formula  symmetry  case  method  result
PtGe2Te2Se2  No. 12  conduction electrons  HSE06 + SOC  peak relaxation-time-normalized power factor at 300 K 11 ×10¹⁰ W/(m K² s); peak relaxation-time-normalized power factor at 600 K 36 ×10¹⁰ W/(m K² s); peak relaxation-time-normalized power factor at 900 K 59 ×10¹⁰ W/(m K² s)
Hf3Pb  P63/mmc  -  WC  computed band-gap energy 0.00 eV